Computed values

ZrPaLiSe4 (space group #74) | r2SCAN+rVV10 | magnetic moment: 0.28 μB/atom
GaAg3P2O8 (space group #12), with the lattice vectors of Na3GaP2O8 | r2SCAN | average distance from each atom to its closest neighbor: 1.711 Å | average distance from the Ag site to the atoms in its nearest-neighbour shell: 2.430 Å
CaY2Si2 (space group P4/mbm) | r2SCAN | shear modulus: 51.8 GPa | E-modulus: 124 GPa | Poisson's ratio: 0.20 | calculated density: 3.76 g/cc | bulk modulus under hydrostatic loading: 69.5 GPa | universal anisotropy index (5G_V/G_R + K_V/K_R − 6): 0.16
MgCa8Sr2 (space group #12) | r2SCAN | magnetisation μ_0M: 0.029 T | spin polarization P at the Fermi energy: -4 %